| Crystal | Symmetry | Method | Result |
|---|---|---|---|
| Ti3Pd | Pm-3n | r2SCAN | average partial charge on titanium by Bader partitioning 0.78 e; average partial charge on palladium by Bader partitioning -2.33 e |
| Lu₃As₂Se | P-3m1 | r2SCAN | average partial charge on lutetium by Bader partitioning 1.75 e; average partial charge on arsenic by Bader partitioning -1.88 e; average partial charge on selenium by Bader partitioning -1.48 e |
| HfNi₂Ga₅ | I4/mmm | r2SCAN | average partial charge on hafnium by Bader partitioning 1.31 e; average partial charge on nickel by Bader partitioning -0.38 e; average partial charge on gallium by Bader partitioning -0.11 e |
| Fe2Se3 | C2/m | r2SCAN | average partial charge on iron by Bader partitioning 1.07 e; average partial charge on selenium by Bader partitioning -0.72 e |
| Y₂MgHfO₆ | P2₁/c | r2SCAN | average partial charge on yttrium by Bader partitioning 2.22 e; average partial charge on magnesium by Bader partitioning 1.76 e; average partial charge on hafnium by Bader partitioning 2.64 e; average partial charge on oxygen by Bader partitioning -1.47 e |
| PdPt₅Ga₂ | Pbam | r2SCAN | average partial charge on palladium by Bader partitioning -0.08 e; average partial charge on platinum by Bader partitioning -0.37 e; average partial charge on gallium by Bader partitioning 0.95 e |
| Mg3In5 | I4/mmm | r2SCAN | average partial charge on magnesium by Bader partitioning 1.41 e; average partial charge on indium by Bader partitioning -0.85 e |
| Tl₃Pb₂NpSe₆ | C2/m | r2SCAN+rVV10 | average partial charge on thallium by Bader partitioning 0.56 e; average partial charge on lead by Bader partitioning 0.96 e; average partial charge on neptunium by Bader partitioning 1.84 e; average partial charge on selenium by Bader partitioning -0.90 e |
| Cs2KTlBi2 | Ibam | r2SCAN+rVV10 | average partial charge on cesium by Bader partitioning 0.69 e; average partial charge on potassium by Bader partitioning 0.71 e; average partial charge on thallium by Bader partitioning 0.00 e; average partial charge on bismuth by Bader partitioning -1.04 e |
| KLuGeS3 | P21/m | r2SCAN+rVV10 | average partial charge on potassium by Bader partitioning 0.83 e; average partial charge on lutetium by Bader partitioning 1.97 e; average partial charge on germanium by Bader partitioning 0.74 e; average partial charge on sulfur by Bader partitioning -1.18 e |
| Bi₂B₈O₁₅ | P2₁ | r2SCAN | average partial charge on bismuth by Bader partitioning 2.08 e; average partial charge on boron by Bader partitioning 2.43 e; average partial charge on oxygen by Bader partitioning -1.57 e |
| Cs₂LiGdI₆ | Fm-3m | r2SCAN+rVV10 | average partial charge on cesium by Bader partitioning 0.86 e; average partial charge on lithium by Bader partitioning 0.91 e; average partial charge on gadolinium by Bader partitioning 1.87 e; average partial charge on iodine by Bader partitioning -0.75 e |
| K3AcNp2Se6 | C2/m | r2SCAN+rVV10 | average partial charge on potassium by Bader partitioning 0.80 e; average partial charge on actinium by Bader partitioning 1.98 e; average partial charge on neptunium by Bader partitioning 1.81 e; average partial charge on selenium by Bader partitioning -1.33 e |
| BaSrNi | P2₁/m | r2SCAN+rVV10 | average partial charge on barium by Bader partitioning 0.70 e; average partial charge on strontium by Bader partitioning 0.51 e; average partial charge on nickel by Bader partitioning -1.22 e |
| Na3Tl3NiBr8 | R-3m | r2SCAN+U+rVV10 | average partial charge on sodium by Bader partitioning 0.87 e; average partial charge on thallium by Bader partitioning 0.67 e; average partial charge on nickel by Bader partitioning 1.06 e; average partial charge on bromine by Bader partitioning -0.71 e |
| TiTa₃Nb₂ | Cmmm | r2SCAN | average partial charge on titanium by Bader partitioning 0.94 e; average partial charge on tantalum by Bader partitioning -0.30 e; average partial charge on niobium by Bader partitioning -0.02 e |
| NiRh₂Te₂ | Ibam | r2SCAN | average partial charge on nickel by Bader partitioning 0.00 e; average partial charge on rhodium by Bader partitioning -0.20 e; average partial charge on tellurium by Bader partitioning 0.20 e |
| Ba₂MgAu₆Si | R-3m | r2SCAN | average partial charge on barium by Bader partitioning 1.38 e; average partial charge on magnesium by Bader partitioning 1.56 e; average partial charge on gold by Bader partitioning -0.90 e; average partial charge on silicon by Bader partitioning 1.10 e |
| NbMn₂Pd₈ | C2/m | r2SCAN | average partial charge on niobium by Bader partitioning 1.54 e; average partial charge on manganese by Bader partitioning 0.87 e; average partial charge on palladium by Bader partitioning -0.41 e |
| Zr₂CrAl₃ | P6₃/mmc | r2SCAN | average partial charge on zirconium by Bader partitioning 1.05 e; average partial charge on chromium by Bader partitioning -0.68 e; average partial charge on aluminum by Bader partitioning -0.47 e |
| RhPtIn₂ | P4/mmm | r2SCAN | average partial charge on rhodium by Bader partitioning -0.64 e; average partial charge on platinum by Bader partitioning -0.96 e; average partial charge on indium by Bader partitioning 0.80 e |
| MgPtZn₂ | Pmmn | r2SCAN | average partial charge on magnesium by Bader partitioning 1.62 e; average partial charge on platinum by Bader partitioning -1.70 e; average partial charge on zinc by Bader partitioning 0.04 e |
| Sc₆FeGe₂ | P-62m | r2SCAN | average partial charge on scandium by Bader partitioning 1.33 e; average partial charge on iron by Bader partitioning -3.26 e; average partial charge on germanium by Bader partitioning -2.37 e |
| CsRb₂PuCl₅ | Immm | r2SCAN+U | average partial charge on cesium by Bader partitioning 0.90 e; average partial charge on rubidium by Bader partitioning 0.87 e; average partial charge on plutonium by Bader partitioning 1.56 e; average partial charge on chlorine by Bader partitioning -0.84 e |